Cu2Mn3Ti(PO4)6 (space group P1, No. 1)
functional: r2SCAN+U
electron DOS mass m_de: 5.8 m₀
300 K effective density of conduction-band states N_C: 3.5e+20 per cm³
energy offset of the next same-spin conduction band: 0.41 eV
opposite-spin CB edge relative to the overall CB minimum: 1.76 eV
hole mass: 8.1 m₀
m*_DOS,h: 5.7 m₀

LiAgCdSnSe4 (space group I-4, No. 82)
functional: r²SCAN
average volume per atom: 27.4 Å³/atom

MgZnS2 (space group P3m1)
functional: HSE
computed minimum direct energy gap: 3.67 eV
computed E_g^SOC: 3.65 eV

farringtonite-type Co3(PO4)2 (space group P21/c)
functional: r2SCAN+U
Weiss constant θ: -18 K
expt.: Curie-Weiss temperature = -20 K (magnetic susceptibility)